First-principles data

| formula | space group | system | theory | remark | result | experiment |
|---|---|---|---|---|---|---|
| Sc6CoRh2 | Fmmm | - | r²SCAN | - | mean Bader basin volume (Sc) 14.8 Å³; mean Bader basin volume (Co) 26.2 Å³; mean Bader basin volume (Rh) 30.4 Å³ | - |
| Th2Zn17-type Fe17Pr2 | - | - | r²SCAN | - | electrons per atom (filled shells, Pr 5d) 2.7; band centre from the Fermi level (filled shells, Pr 5d) -2.30 eV; electrons per atom (filled shells, Fe 3d) 6.7; band centre from the Fermi level (filled shells, Fe 3d) -2.51 eV | - |
| rhombohedral Sn3Ni3Mg | R-3 | - | r²SCAN | - | mean Bader charge (Mg) 1.58 e; mean Bader charge (Ni) -0.68 e; mean Bader charge (Sn) 0.15 e | - |
| rhombohedral Nb4SnBa6O18 | R-3m | - | r2SCAN shifted to the HSE06 gap | - | refractive index at long wavelengths 2.09; electronic permittivity 4.38; refractive index at 589 nm 2.14; birefringence at long wavelengths 0.082; birefringence at 589 nm 0.090; Abbe number 31 | - |
| triclinic WMn2O7 | P-1 | - | r2SCAN+U+rVV10 | - | calculated band gap 1.01 eV | - |
| trigonal NiCs2TeO6 | P-3m1 | in the Cs2PdTeO6 lattice | r²SCAN | doubtful: two programs disagree under PBEsol | mean distance to the nearest neighbour 2.206 Å | - |
| CdSiP2 chalcopyrite | - | - | vdW-DF-cx | - | longitudinal speed of sound 5.77 km/s; transverse speed of sound 3.12 km/s; Debye temperature 372 K | Debye temperature 282 K (chalcopyrite) |
| a-TiO2-BaO (49 mol% BaO, balance TiO2) | - | - | r2SCAN+rVV10 | a learned potential made the glass | density 4.67 g/cm³ | - |
| tetragonal MnAgOTe | P4/nmm | - | r²SCAN | - | shear modulus 23.3 GPa; Young's modulus 62.7 GPa; Poisson ratio 0.35; density 6.40 g/cm³; hydrostatic bulk modulus 56.8 GPa; universal anisotropy index 4.9 | - |
| monoclinic UCa3Na2S6 | C2/m | - | r²SCAN | - | field gradient Vzz (Na) 0.107 ×10²¹ V/m²; field gradient's asymmetry (Na) 0.16; quadrupole coupling size (Na) 0.270 MHz; highest NQR line (Na) 0.136 MHz | - |
| Rb3Mg2Br2Cl5 | I4/mmm | - | r2SCAN with spin–orbit coupling | - | valence spin splitting 0.00 meV; valence spin splitting coefficient α 0.00 eV Å; conduction spin splitting 0.00 meV; conduction spin splitting coefficient α 0.00 eV Å | - |
| monoclinic Ba4PN | P2/m | - | r2SCAN+rVV10 | - | density 3.91 g/cm³ | - |
| monoclinic HgAgBr2Cl | P2_1/m | - | r2SCAN+rVV10 | - | energy above hull 56 meV/atom; cohesive energy 2.18 eV/atom; density 6.06 g/cm³; formation energy with spin-orbit coupling -0.532 eV/atom | - |
| tetragonal NbZr4C4 | I4/m | (001) surface plane, 4.7 Å thick film | GGA-PBEsol | - | surface energy 1.87 J/m² | - |
| trigonal Bi2K2CsBr9 | P321 | - | r2SCAN+rVV10 | - | volume 37.1 Å³ per atom | - |
| VZr2Te6 | - | two-dimensional crystal | LDA | doubtful | work function 5.03 eV | - |
| LaBiOS2 | P4/nmm | - | r2SCAN+rVV10 | - | electrons per atom (filled shells, La 5d) 1.3; band centre from the valence band top (filled shells, La 5d) -2.42 eV; electrons per atom (filled shells, La 4f) 0.2; band centre from the valence band top (filled shells, La 4f) -1.51 eV; electrons per atom (filled shells, Bi 6s) 1.9; band centre from the valence band top (filled shells, Bi 6s) -10.18 eV | - |
| tetragonal Pd4Ti | I4/m | - | r²SCAN | - | colour CIELAB (L*) 86; colour CIELAB (a*) -5; colour CIELAB (b*) -4; colour CIELAB (C*) 7 | - |
| cubic GaMn5Se8 | F-43m | - | r²SCAN | - | volume 22.1 Å³ per atom | - |
| orthorhombic Al5Co4Ir | Cmmm | neutral V_Al (next to 6 Al and 8 Co), 40 atoms/cell | HSE | - | density of states within about 0.4 eV of the Fermi level 0.141 states/eV per atom | - |
| Nb2RuB2 | P4/mnc | - | r²SCAN | - | interband ε2 (3 eV) 23; interband ε2 (5 eV) 14 | - |
| Y4SnSbS2 | P2/m | - | HSE03 | - | density of states within about 0.2 eV of the Fermi level 0.304 states/eV per atom | - |
| cubic Co4NiCuSe8 | F-43m | - | r²SCAN | - | mean Bader charge (Cu) 0.44 e; mean Bader charge (Ni) 0.38 e; mean Bader charge (Co) 0.56 e; mean Bader charge (Se) -0.38 e | - |
| monoclinic VHf2Ba3O9 | C2/m | at T = 300 K | r2SCAN+U | - | frequency below which heat is carried (50%) 73 cm-1; frequency below which heat is carried (90%) 249 cm-1 | - |